Simulation summary

Pd4Pt3Ag (C2/m) by r2SCAN meta-GGA -> distance between the nearest palladium and platinum atoms 2.75 Å, distance between nearest platinum atoms 2.75 Å, distance between the nearest palladium and silver atoms 2.77 Å
CuPd(110) on SnO2(101) (rutile structure) by r2SCAN+rVV10 (remark: this method failed a lab check: a work of adhesion's change between two substrates) -> work of separation (WoS) 1.81 J/m2, W_ad (capped at 2γ_metal) 1.81 J/m2, equilibrium wetting angle θ_eq 94 °
Mn3AlC (Pm-3m) by r2SCAN meta-GGA -> plasma frequency 2.29 eV, Fermi velocity v_F (rms) 2.22 ×10⁵ m/s, resistivity–mean free path product (ρλ) 23.0 ×10⁻¹⁶ Ω m²
YAsO3 (R3m) by HSE06 hybrid DFT -> calculated minimum direct band gap 5.72 eV, calculated fundamental gap including spin–orbit effects 5.54 eV
BiHg3Se3SBr (P63mc) by r2SCAN+rVV10 -> density ρ 7.79 g/cm^3, energy relative to competing phases 55 meV atom⁻¹, crystal binding energy relative to isolated atoms 2.27 eV per atom
antifluorite Rh2P(110)/cubic Pd3Sn(110) interface by r2SCAN+rVV10 -> work of interfacial separation 3.36 J/m2, shortest nearest-neighbour distance across the interface 2.18 Å, contact potential difference Φ(Rh2P) − Φ(Pd3Sn) 0.56 eV
TlPO3 (P212121) by r2SCAN meta-GGA -> density ρ 5.80 g/cm^3, energy relative to competing phases -102 meV atom⁻¹, crystal binding energy relative to isolated atoms 4.79 eV per atom
Y3MgC3 (Pmma) by r2SCAN+rVV10 -> EFG V_zz (Mg) -2.70 ×10²¹ V/m², η of the EFG at Mg 0.06, magnitude of e²qQ/h at the Mg site 13.0 MHz, position of the highest-frequency peak in the magnesium NQR spectrum 3.90 MHz
Rb4OsO4 (I4/m) by r2SCAN meta-GGA -> average QTAIM atomic volume of Rb 25.3 Å³, average QTAIM atomic volume of Os 21.8 Å³, average QTAIM atomic volume of O 16.0 Å³
K3NaCr2O8 (C2/c) by HSE06 hybrid DFT -> calculated minimum direct band gap 4.48 eV, calculated fundamental gap including spin–orbit effects 4.45 eV
Be2Ge3O8 (C2/m) by HSE06 hybrid DFT -> calculated band gap E_g 4.08 eV
K2(OH)Br (P21/m), potassium vacancy, 2e site, x = 0.2, y = 0.25, z = 0.38, in the growth limit that most favours the defect by r2SCAN with HSE06 band edges (remark: further charges may be stable) -> formation energy in the 0 charge state with the Fermi level at the valence band maximum 1.53 eV, formation energy in the -1 charge state with the Fermi level at the valence band maximum 3.55 eV
YAgSeS (R-3m) by HSE06 hybrid DFT -> calculated minimum direct band gap 2.53 eV, calculated fundamental gap including spin–orbit effects 2.40 eV
CdC4O4·2H2O (P21/c) by r2SCAN+rVV10 -> calculated minimum direct band gap 3.10 eV
Mg5Au3 (Cmmm) by rev-vdW-DF2 -> density of states N(E) averaged over approximately E_F ± 0.2 eV 0.283 states/eV per atom
amorphous Hf0.75Sc0.2Si0.05O0.76N0.76 by r2SCAN+rVV10 (remark: a learned potential made the glass) -> high-frequency relative permittivity (ε_∞) 5.86, static dielectric constant (electronic + ionic) 24.9
Ga4Al2N5P (R3), carbon replacing nitrogen (site 3 of 3), 1 of 10 replaced by r2SCAN meta-GGA -> substitution energy E_sub 3.25 eV
CrMoP2 (P-6m2), 2/2 SL by HSEsol -> bulk modulus 244 GPa
ScCoRhSn (Pmmm) by DFT (PBEsol) -> magnetization M 0.15 μB/atom
Sr2O(CN2) (R-3m), manganese replacing strontium by r2SCAN with HSE06 band edges -> donor level (+1/0) above E_v 1.63 eV, donor level (+1/0) below E_c 3.29 eV, acceptor level (0/-1) above E_v 4.23 eV, acceptor level (0/-1) below E_c 0.68 eV, double acceptor level (-1/-2) above E_v 4.63 eV, double acceptor level (-1/-2) below E_c 0.28 eV
Nb6Ni7 μ phase by r2SCAN meta-GGA -> distance between nearest nickel atoms 2.41 Å, distance between nearest niobium atoms 2.60 Å, distance between the nearest niobium and nickel atoms 2.66 Å
Ba2AgCuP2 (P-6m2) by r2SCAN meta-GGA -> density of states N(E) averaged over approximately E_F ± 0.2 eV 0.049 states/eV per atom
Ti6In2O (C2/m), (110) surface, ending in TiIn over 2 Ti by r2SCAN meta-GGA -> out-of-plane displacement of outer titanium atoms (positive away from the slab centre) -0.01 Å, out-of-plane displacement of outer indium atoms (positive away from the slab centre) 0.09 Å
TiSn9O20 (C2/m), (11-1) surface, ending in 5 O over 5 Sn, from the bulk band edges by r2SCAN meta-GGA -> surface ionization potential 8.36 eV